When BaPt5Au7 [Imm2] is calculated with DFT-r2SCAN, the average Ba Bader charge is 1.41 e, the average Pt Bader charge is -0.20 e and the average Au Bader charge is -0.06 e.